Computed values

compound	symmetry	case	method	remark	result	measured
Ag2Cr2SiS6	C2/m	-	SCAN+rVV10	not the ground state	maximum atom-resolved spin moment 2.935 μB	-
LaY3N4	P2/c, monoclinic	-	DFT-r2SCAN	-	bulk modulus B 157 GPa	-
La6Sb3P2Se	C2/m, monoclinic	-	r2SCAN+rVV10	-	formation energy from the elements -1.7 eV atom⁻¹	-
C6H5CuN4O2S	P2_1/c, monoclinic	-	r2SCAN+rVV10	-	E_hull 360 meV per atom; cohesive energy Ec 4.81 eV atom⁻¹; theoretical density 2.13 g/cm^3	-
Hf2ZnC	P6_3/mmc, hexagonal	point defect Si_C, 1-in-8 replacement	r2SCAN+SOC	doubtful: it includes the strain energy of another functional's geometry	substitution energy E_sub 3.3 eV	-
Ba2PtZn	R3m, rhombohedral	-	r2SCAN+rVV10	-	mean atoms-in-molecules (AIM) charge on Ba 0.82 e; mean atoms-in-molecules (AIM) charge on Pt -1.55 e; mean atoms-in-molecules (AIM) charge on Zn -0.09 e	-
Pd2AlSn	P4/mmm, tetragonal	-	DFT-r2SCAN	-	magnitude of the Al quadrupole coupling constant 4.93 MHz; frequency of the uppermost Al NQR line 1.48 MHz; electric field gradient (EFG) Vzz at tin nuclei -5.92 ×10²¹ V/m²; quadrupole asymmetry parameter for tin 0.00	-
MgMn3Pt12	P4/mmm, tetragonal	-	DFT-r2SCAN	-	formation energy from the elements -0.5 eV atom⁻¹	-
BaMn2Si2O7	C2/c	(110) surface, ending in O over O and O, from the bulk band edges	DFT-HSE06	-	VBM depth below vacuum 6.0 eV	-
Li2CaHfSe4	P2/m, monoclinic	-	DFT-r2SCAN	-	E_hull 49 meV per atom; cohesive energy Ec 4.39 eV atom⁻¹; theoretical density 5.17 g/cm^3; formation energy with SOC -1.677 eV atom⁻¹	-
PdNi3GeSi	P3m1, trigonal	-	N12	-	DOS within ~0.4 eV of EF 0.496 states/eV per atom	-
Ti2V2W3	R-3m, rhombohedral	neutral vanadium-on-W antisite (8-fold site), calculated in a cell of 28 atoms	r2SCAN+rVV10	-	DOS within ~0.4 eV of EF 1.302 states/eV per atom	-
SrPd2Pt3	P6/mmm	-	DFT-r2SCAN	-	mean interband ε″ (800–2500 nm) 40	-
Ti4RhPd	P4/mmm, tetragonal	-3% (001) biaxial strain	PET-OMat-S (machine-learned potential)	-	lowest optical phonon frequency at Γ (imaginary shown as negative) 93.18 cm⁻¹	-
Rb2NaLiSe2	Ibam, orthorhombic	-	r2SCAN+rVV10	-	formation energy from the elements -1.3 eV atom⁻¹	-
Ba3Co(CN)3	P6_3/m, hexagonal	holes in the valence band	r2SCAN with spin–orbit coupling	The undoped crystal's own electrons and holes change the coefficient by 10 μV/K or more up to 10¹⁸ per cm³ at 600 K and up to 10¹⁹ at 900 K, and the second set's often at heavier doping and lower temperature too. Those values hang on the gap, and on giving electrons and holes the same relaxation time. r2SCAN usually makes a gap too narrow. HSE06 gives these bands a gap of 1.18 eV	peak τ-scaled power factor σS²/τ at room temperature 18 ×10¹⁰ W/(m K² s); peak τ-scaled power factor σS²/τ at 600 K 28 ×10¹⁰ W/(m K² s); peak τ-scaled power factor σS²/τ at 900 K 32 ×10¹⁰ W/(m K² s)	-
C8H12N2NiO4S	Pmc2_1, orthorhombic	-	r2SCAN+rVV10	-	atomic volume 9 Å3/atom	-
AlInAs2 (100) [zincblende (110)] grown on hexagonal CuI (11-20)	-	-	r2SCAN+rVV10	-	work of separation 0.53 J/m²; d_min (film–substrate) 2.31 Å; dipole-induced potential shift at the interface 0.44 eV	-
CdAlSbSe	R3m, rhombohedral	holes in the valence band	HSE06 with spin–orbit coupling	-	Seebeck coefficient S at T = 600 K and doping concentration 1e+18 cm⁻³ 474 μV K⁻¹; Seebeck coefficient S at T = 600 K and doping concentration 1e+19 cm⁻³ 282 μV K⁻¹; Seebeck coefficient S at T = 600 K and doping concentration 1e+20 cm⁻³ 130 μV K⁻¹; Seebeck coefficient S at T = 600 K and doping concentration 1e+21 cm⁻³ 51 μV K⁻¹	-
Cs2PbMnCl6	Fm-3m, cubic	-	r2SCAN+U+rVV10	-	E_hull 8 meV per atom; theoretical density 4.03 g/cm^3; formation energy with SOC -1.837 eV atom⁻¹	-
α-beryllium dichloride	-	-	rev-vdW-DF2	-	formation energy from the elements -1.6 eV atom⁻¹	formation enthalpy = -490.8 kJ/mol, or -1.696 eV/atom (orthorhombic, 298 K)
Mn3SbO8	P6_3mc, hexagonal	-	DFT-HSE06	-	calculated energy gap 0.0 eV	-
CaScNi2Al4 (010) surface	Amm2, orthorhombic	thickness t = 10.0 Å	DFT-PBEsol	-	vacuum work function 4.0 eV	-
YUSe4	C2/m	-	r2SCAN+rVV10	-	electron band mass 7.40 mₑ	-
Nb2V4O9	P3_1, trigonal	-	DFT-r2SCAN	-	μ₀M (noncollinearity allowed) 0.00 T; stabilisation of the most favourable collinear or non-collinear magnetic structure with respect to FM 243 meV per magnetic atom	-
Ca2InSbO6	C2/m, monoclinic	-	SevenNet-0+D3(BJ) (machine-learned potential)	-	lowest optical phonon frequency at Γ (imaginary shown as negative) 48.08 cm⁻¹	-
VTi2Si2C5	P3m1, trigonal	-	revTPSS	-	DOS within ~0.2 eV of EF 0.466 states/eV per atom; spin polarisation near the Fermi level 24.43 %; maximum atom-resolved spin moment 0.391 μB	-
ilmenite-type zinc metagermanate	R-3, rhombohedral	-	DFT-HSE06	-	calculated minimum vertical gap between the valence and conduction bands 4.56 eV	-
KNa2MnCl6	P1, triclinic	-	r2SCAN+U+rVV10	-	saturation magnetic polarisation Js 0.18 T	-
Fm-3m Al(111) on Pnma GeSe(100)	-	-	r2SCAN+rVV10 with HSE06 band edges	this method failed a lab check: a barrier's change between two metals on one substrate	n-type SBH 0.616 eV; p-type SBH 0.716 eV	-
Rb2AgAlSb2	Ibam, orthorhombic	-	r2SCAN+rVV10	-	theoretical density 4.85 g/cm^3; cohesive energy Ec 2.80 eV atom⁻¹	-
Zn4SnSe5	I4/mmm	-	DFT-r2SCAN	-	formation energy from the elements -0.5 eV atom⁻¹	-